{"compound": "MnLi3SbO6", "space_group": "C2", "method": "r2SCAN+U", "E_above_hull [meV per atom]": 46, "mass density [g cm⁻³]": 4.46, "spin-orbit-corrected formation energy per atom [eV/atom]": -2.032}
{"compound": "NpGaCaCl6", "space_group": "P-31c", "method": "r2SCAN+rVV10", "E_above_hull [meV per atom]": 122, "cohesive energy per atom [eV/atom]": 4.15, "mass density [g cm⁻³]": 3.45, "spin-orbit-corrected formation energy per atom [eV/atom]": -2.122}
{"compound": "C4H6N6O5", "space_group": "P21", "method": "r2SCAN+rVV10", "E_above_hull [meV per atom]": 520, "cohesive energy per atom [eV/atom]": 4.37, "mass density [g cm⁻³]": 1.83}
{"compound": "Nb3TeICl6", "space_group": "P3m1", "method": "r2SCAN+rVV10", "E_above_hull [meV per atom]": 8, "cohesive energy per atom [eV/atom]": 4.34, "mass density [g cm⁻³]": 4.36, "spin-orbit-corrected formation energy per atom [eV/atom]": -1.410}
{"compound": "C18H12Cl3OP", "space_group": "P-1", "method": "r2SCAN+rVV10", "E_above_hull [meV per atom]": 201, "cohesive energy per atom [eV/atom]": 5.16, "mass density [g cm⁻³]": 1.59}
{"compound": "NaTl2YCl6", "space_group": "R-3", "method": "r2SCAN+rVV10", "E_above_hull [meV per atom]": 22, "cohesive energy per atom [eV/atom]": 3.82, "mass density [g cm⁻³]": 4.33, "spin-orbit-corrected formation energy per atom [eV/atom]": -1.979}
{"compound": "GeI2", "space_group": "R-3m", "method": "r2SCAN+rVV10", "E_above_hull [meV per atom]": 0.0, "cohesive energy per atom [eV/atom]": 2.63, "mass density [g cm⁻³]": 5.06, "spin-orbit-corrected formation energy per atom [eV/atom]": -0.294, "observed": "GeI2 (P-3m1): cohesive energy 2.31 eV per atom (heats of formation), formation enthalpy -88.002 kJ/mol (298 K)"}
{"compound": "CdLi2O2", "space_group": "P-3m1", "method": "DFT (r2SCAN)", "E_above_hull [meV per atom]": 0.0, "cohesive energy per atom [eV/atom]": 3.67, "mass density [g cm⁻³]": 5.21}
{"compound": "RuSnAcO6", "space_group": "P-31c", "method": "DFT (r2SCAN)", "E_above_hull [meV per atom]": 0.0, "cohesive energy per atom [eV/atom]": 5.48, "mass density [g cm⁻³]": 6.86, "spin-orbit-corrected formation energy per atom [eV/atom]": -2.130}
{"compound": "Y5La3O12", "space_group": "P1", "method": "DFT (r2SCAN)", "E_above_hull [meV per atom]": 26, "cohesive energy per atom [eV/atom]": 7.10, "mass density [g cm⁻³]": 5.40}
{"compound": "MoBaRbF6", "space_group": "P-31c", "method": "r2SCAN+U", "E_above_hull [meV per atom]": 58, "mass density [g cm⁻³]": 4.20}
{"compound": "MgMnF4", "space_group": "Cm", "method": "r2SCAN+U", "E_above_hull [meV per atom]": 58, "mass density [g cm⁻³]": 3.77}
{"compound": "RbGd3F10", "space_group": "P63mc", "method": "DFT (r2SCAN)", "E_above_hull [meV per atom]": 0.0, "cohesive energy per atom [eV/atom]": 5.77, "mass density [g cm⁻³]": 6.06}
{"compound": "Au2SbS2", "space_group": "C2/m", "method": "r2SCAN+rVV10", "E_above_hull [meV per atom]": 34, "cohesive energy per atom [eV/atom]": 3.46, "mass density [g cm⁻³]": 7.95, "spin-orbit-corrected formation energy per atom [eV/atom]": -0.129}
{"compound": "AuCoNa4O5", "space_group": "Cmcm", "method": "r2SCAN+U", "E_above_hull [meV per atom]": 12, "mass density [g cm⁻³]": 4.99, "spin-orbit-corrected formation energy per atom [eV/atom]": -1.361}
{"compound": "C10H12CdCl2CuN4O7", "space_group": "P-1", "method": "r2SCAN+rVV10", "E_above_hull [meV per atom]": 187, "cohesive energy per atom [eV/atom]": 4.67, "mass density [g cm⁻³]": 2.27}
{"compound": "FeCuLiO4", "space_group": "Imma", "method": "r2SCAN+U", "E_above_hull [meV per atom]": 58, "mass density [g cm⁻³]": 4.37}
{"compound": "Li2RbAsS4", "space_group": "I-42m", "method": "DFT (r2SCAN)", "E_above_hull [meV per atom]": 3, "cohesive energy per atom [eV/atom]": 3.31, "mass density [g cm⁻³]": 2.66}
{"compound": "GaSiAsSe", "space_group": "P3m1", "method": "r2SCAN+rVV10", "E_above_hull [meV per atom]": 39, "cohesive energy per atom [eV/atom]": 3.77, "mass density [g cm⁻³]": 4.39}
{"compound": "Ga4SrO7", "space_group": "Pmn21", "method": "DFT (r2SCAN)", "E_above_hull [meV per atom]": 67, "cohesive energy per atom [eV/atom]": 4.99, "mass density [g cm⁻³]": 4.69}
{"compound": "MnGeO3", "space_group": "Pmma", "method": "r2SCAN+U", "E_above_hull [meV per atom]": 67, "mass density [g cm⁻³]": 5.67, "observed": "MnGeO3 (orthopyroxene, Pbca): density 4.777 g/cm³ (calculated from lattice constants, X-ray diffraction)"}
{"compound": "Rh2CaO4", "space_group": "Pnma", "method": "DFT (r2SCAN)", "E_above_hull [meV per atom]": 0.0, "cohesive energy per atom [eV/atom]": 5.14, "mass density [g cm⁻³]": 6.79}
{"compound": "MoVGa2O6", "space_group": "C2/c", "method": "r2SCAN+U", "E_above_hull [meV per atom]": 92, "mass density [g cm⁻³]": 5.14}
{"compound": "Tl2CN2", "space_group": "P-1", "method": "r2SCAN+rVV10", "E_above_hull [meV per atom]": 83, "cohesive energy per atom [eV/atom]": 4.34, "mass density [g cm⁻³]": 7.60, "spin-orbit-corrected formation energy per atom [eV/atom]": 0.115}